{"compound": "hcp Sc", "space_group": "P63/mmc", "method": "SevenNet-l3i5 (machine-learned potential)", "unit cell volume [Å³]": 49.43, "number of atoms in the cell": 2}
{"compound": "YGaF6", "space_group": "R-3", "method": "r²SCAN", "unit cell volume (hexagonal axes, 24 atoms) [Å³]": 359.6}
{"compound": "CrNaCs2Cl6", "space_group": "Fm-3m", "method": "r2SCAN+U+rVV10", "unit cell volume (Z = 4) [Å³]": 1066}
{"compound": "RuInKH6", "space_group": "P312", "method": "r²SCAN", "unit cell volume [Å³]": 116.5, "number of formula units Z": 1, "volume per atom [Å³]": 12.94}
{"compound": "Nb4NaO5F", "space_group": "P4/mmm", "method": "PBEsol", "unit cell volume (11 atoms) [Å³]": 140.3, "volume per atom [Å³]": 12.75}
{"compound": "BaSe2", "space_group": "P63/mmc", "method": "optB86b-vdW", "unit cell volume [Å³]": 234.3, "number of atoms in the cell": 6, "volume per atom [Å³]": 39.05}
{"compound": "Ba2UCoO6", "space_group": "Fm-3m", "method": "OFR2", "remark": "doubtful", "unit cell volume [Å³]": 539.2, "number of atoms in the cell": 40}
{"compound": "AgLuKFrCl6", "space_group": "F-43m", "method": "PBEsol", "unit cell volume (Z = 4) [Å³]": 1144}